DFT results

With r2SCAN + SOC, we obtain for RbLi₂SbS₄ (#121) an energy separation of the spin-split valence bands of 18 meV and a CB spin splitting of 0.00 meV.

Calculations on Co2SbAsSe2 (P21) with HSE06 yield a lowest zone-center optical phonon frequency (negative if imaginary) of 118.0 cm⁻¹.

Calculations on Ti₃S (#63) with r2SCAN yield an elastic constant C44 of 77.2 GPa, an elastic constant C55 of 96.0 GPa and an elastic constant C66 of 76.0 GPa.

Calculations on VCr₂SiC₄ (#156) with MACE-MPA-0 (machine-learned potential) yield an elastic stiffness c44 of 61.21 GPa, a Hill-averaged Poisson ratio of 0.356, a longitudinal sound speed in the polycrystalline material of 6.946 km/s, a polycrystalline shear wave velocity of 3.287 km/s and a Debye temperature from elastic wave velocities of 508.1 K.